First-principles data

Ir<sub>3</sub>Ni [#44] was studied in r2SCAN meta-GGA, where its permittivity at 633 nm (ε1) equals -11 and its permittivity at 633 nm (ε2) equals 38.
Au<sub>3</sub>KTe<sub>2</sub> [#164] was studied in r²SCAN+rVV10, where its nearest neighbours (Au–Te) equals 2.64 Å and its nearest neighbours (K–Te) equals 3.60 Å.
Within r²SCAN+rVV10, DyCo(CN)<sub>6</sub>·4H<sub>2</sub>O [#63] is found to have a mean Bader basin volume (Dy) of 13.2 Å³, a mean Bader basin volume (Co) of 7.7 Å³, a mean Bader basin volume (C) of 10.3 Å³, a mean Bader basin volume (O) of 18.8 Å³, a mean Bader basin volume (N) of 19.8 Å³ and a mean Bader basin volume (H) of 2.1 Å³.
V<sub>Tb</sub> in Tb<sub>3</sub>ONSe<sub>2</sub> [#12] (4i site at (0.19, 0, 0.68)) was studied in HSE06 hybrid DFT (remark: 4f levels left out), where its transition level above valence band (+3/+1) equals 0.44 eV, its transition level below conduction band (+3/+1) equals 2.50 eV, its transition level above valence band (-2/-3) equals 1.44 eV and its transition level below conduction band (-2/-3) equals 1.49 eV.
Within HSE06 hybrid DFT, CdMn<sub>3</sub>N [#221] (remark: not the ground state) is found to have a lowest optical phonon at the zone centre (negative if imaginary) of 139.1 cm⁻¹.
Hf<sub>3</sub>CaN<sub>4</sub> [#194] was studied in r2SCAN meta-GGA, where its daylight through a 10 nm film equals 78 %, its width of hyperbolic range equals 0.22 eV and its mean interband ε2 from 800 to 2500 nm equals 14.
Within r²SCAN+U, MnCoYBaO<sub>5</sub> [#8] is found to have a field gradient Vzz (Co) of 8.40 ×10²¹ V/m², a field gradient's asymmetry (Co) of 0.23, a quadrupole coupling size (Co) of 85.3 MHz, a highest NQR line (Co) of 18.2 MHz, a field gradient Vzz (Mn) of -1.89 ×10²¹ V/m² and a field gradient's asymmetry (Mn) of 0.03.
RuBi<sub>6</sub>O<sub>12</sub> [#2] was studied in r2SCAN meta-GGA, where its density equals 9.02 g/cm³, its energy above competing phases equals 25 meV/atom and its cohesive energy equals 4.06 eV/atom.
Within r2SCAN meta-GGA, InIr<sub>4</sub>La<sub>8</sub> [#12] is found to have a states at the Fermi level per eV per atom of its element (La 5d) of 0.79, a states at the Fermi level per eV per atom of its element (La 4f) of 0.083, a states at the Fermi level per eV per atom of its element (Ir 5d) of 0.17, a states at the Fermi level per eV per atom of its element (In 5s) of 0.028 and a states at the Fermi level per eV per atom of its element (In 5p) of 0.99.
La2MgRh3Si4 [P-4m2] was studied in r2SCAN meta-GGA, where its interband ε2 (3 eV) equals 9.6 and its interband ε2 (5 eV) equals 7.7.
Ga<sub>2</sub>VTi<sub>3</sub>C<sub>2</sub> [#156] was studied in r2SCAN meta-GGA, where its plasma frequency equals 3.06 eV, its rms Fermi velocity equals 3.28 ×10⁵ m/s, its resistivity times mean free path equals 20.9 ×10⁻¹⁶ Ω m², its lowest plasma frequency equals 2.39 eV, its highest plasma frequency equals 3.34 eV and its resistivity times mean free path along best axis equals 17.4 ×10⁻¹⁶ Ω m².
C4H6ClN3Zn [P21/c] was studied in r²SCAN+rVV10, where its mean Bader basin volume (Zn) equals 11.4 Å³, its mean Bader basin volume (C) equals 8.5 Å³, its mean Bader basin volume (N) equals 13.1 Å³, its mean Bader basin volume (H) equals 6.3 Å³ and its mean Bader basin volume (Cl) equals 33.6 Å³.
Within Meep, on r²SCAN+rVV10 with the gap of HSE06, Cu<sub>7</sub>Bi<sub>8</sub>AgO<sub>8</sub>Se<sub>2</sub>S<sub>6</sub> [#25] (remark: a lower bound) is found to have a wire-grid extinction ratio at 248 nm of 66.1 dB.
Within r²SCAN with spin–orbit coupling, Al<sub>2</sub>La<sub>4</sub>O<sub>9</sub> [#14] is found to have a valence spin splitting of 0.00 meV, a valence spin splitting coefficient α of 0.00 eV Å, a conduction spin splitting of 0.00 meV and a conduction spin splitting coefficient α of 0.00 eV Å.
Pd6Ag2Sn [C2/m] was studied in r2SCAN meta-GGA, where its mean Bader charge (Pd) equals -0.18 e, its mean Bader charge (Ag) equals 0.11 e and its mean Bader charge (Sn) equals 0.88 e.
C14 HfAl2 [P63/mmc] was studied in revTPSS, where its formation energy equals -0.47 eV/atom.
Na<sub>2</sub>VSiO<sub>7</sub>C [#11] was studied in r²SCAN+U, where its other spins edge below the valence band top equals 1.23 eV and its other spins edge above the conduction band bottom equals 0.75 eV.
V6RhPd [Pm-3] was studied in SevenNet-0 (machine-learned potential) (remark: without LO-TO splitting), where its highest zone-center phonon equals 202 cm-1.
Within r²SCAN with HSE06 band edges, O vacancy in Zn2AlO2N [Cmc21] (in equilibrium with the phases into which the crystal would decompose) (remark: further charges may be stable) is found to have a formation energy with Fermi level at valence band top (charge +2) of -1.43 eV, a formation energy with Fermi level at valence band top (charge +1) of 0.14 eV and a formation energy with Fermi level at valence band top (charge 0) of 1.63 eV.
Zn<sub>2</sub>Mg<sub>3</sub>Ag [#38] was studied in DFT-LDA, where its density of states within about 0.4 eV of the Fermi level equals 0.249 states/eV per atom and its energy of mixing from AgZn5 and AgMg5 in the P-62m structure equals -25.01 meV/atom.
Ca<sub>2</sub>SeH<sub>2</sub> [#139] was studied in MACE-MPA-0 (machine-learned potential), where its lowest optical phonon at the zone centre (negative if imaginary) equals 110.6 cm⁻¹.
NiY<sub>2</sub>Ge<sub>6</sub> [#38] was studied in r²SCAN, for the best-conducting or the mean polarisation (remark: above a zero of ε1 at 0.79 eV that is too damped to count), where its energy of the lowest plasmon for the best-conducting or the mean polarisation equals 16.06 eV.
Within r²SCAN with spin–orbit coupling, conduction electrons in ZnC<sub>4</sub>O<sub>4</sub>·2H<sub>2</sub>O [#15] (remark: The electrons are so heavy that they may hop rather than move in bands, which the calculation assumes) is found to have a Seebeck coefficient at 600 K (doping 1e+18 per cm³) of -832 μV/K, a Seebeck coefficient at 600 K (doping 1e+19 per cm³) of -634 μV/K, a Seebeck coefficient at 600 K (doping 1e+20 per cm³) of -436 μV/K and a Seebeck coefficient at 600 K (doping 1e+21 per cm³) of -236 μV/K.
BeZnTe<sub>2</sub> [#115] (absolute temperature 600 K) was studied in r²SCAN+rVV10, where its lattice thermal conductivity (a) equals 9.9 W/(m K), its lattice thermal conductivity (b) equals 9.9 W/(m K) and its lattice thermal conductivity (c) equals 8.2 W/(m K).